Computed values

Pd3Cd3P2 (Pm) was studied in DFT-PBE, where its volume of the conventional unit cell equals 148.8 Å³ and its number of atoms in the cell equals 8. InAl5P6 (Cm) was studied in GFN1-xTB (tight binding), where its unit cell volume (24 atoms) equals 536.6 Å³. iron tetrafluoride (I4_1md) was studied in DFT-HSE06, where its conventional cell volume (Z = 4) equals 257.0 Å³. zinc-blende gallium(III) arsenide (F-43m) was studied in DFT-PBEsol, where its unit cell volume (Z = 4) equals 181.6 Å³ and its volume per atom equals 22.71 Å³. Fr3CsBr4I4 (Amm2) was studied in PET-MAD-S 1.6 (machine-learned potential), where its unit cell volume (24 atoms) equals 1179 Å³ and its volume per atom equals 49.14 Å³. Within r²SCAN+D3(BJ), La2GeCl2 (R-3m) is found to have a cell volume (hexagonal axes) of 458.4 Å³, a number of formula units Z of 3 and a volume per atom of 30.56 Å³. Within PET-OMat-S (machine-learned potential), Zr2CSi (Pmmn) is found to have a unit cell volume (8 atoms) of 130.0 Å³. Within EAM (force field), Mo4Pd5Pt3 (C2) is found to have a cell volume V of 373.3 Å³ and a number of formula units Z of 2.